- MnIrBr6 (R-3): DFT-HSE06 magnetic moment 1.00 μB per formula unit
- Cs6 Fe1 Mn1 O6 (P2₁): r2SCAN+U (remark: the magnetic order is undecided) net moment per formula unit 1.00 μB
- Hf2 S2 Se4 V1 (Cm): rev-vdW-DF2 (remark: another spin order may be lower) net magnetic moment 1.12 μB per formula unit
- Ag1 Ni1 (P4/mmm): DFT (LDA) total magnetic moment per formula unit 0.23 μB
- CsMnBiCl6 (P312): DFT-r2SCAN magnetic moment per formula unit 5.00 μB
- S1 Se3 V2 (P3m1): PBE+D3(BJ) (remark: another spin order may be lower) magnetic moment 1.66 μB per formula unit
- MnWSb2 (P-3m1): LAK (remark: another spin order may be lower) total spin moment 3.66 μB/formula unit
- I1 Te1 V1 (I-4m2): DFT-r2SCAN (remark: the magnetic order is undecided) net magnetic moment 2.00 μB per formula unit
- Mn3 Sn1 (P6₃/mmc): DFT (LDA) (remark: other calculations of this phase find no net moment) total spin moment per formula unit 4.30 μB
- 1T-CoS₂: DFT-PBE net moment 0.00 μB/formula unit
- C5 Cr1 Ta5 W1 (Cmmm): DFT-r2SCAN M_tot 0.00 μB per formula unit
- Ag1 B1 Ca1 Ni3 (P6/mmm): r2SCAN+rVV10 total magnetization per formula unit 0.00 μB
- O6 Sc2 U1 (P4₂/mnm): DFT-PBE total spin moment 0.00 μB/formula unit
- UGeSe (I4/mmm): mBEEF (remark: other calculations of this phase find no net moment) total magnetic moment 2.12 μB/formula unit
- Au1 Fe1 O1 Se1 (Cmme): DFT (LDA) net moment per formula unit 0.00 μB
- C1 F7 Ti1 (P-1): r2SCAN+U+rVV10 magnetic moment 0.00 μB/formula unit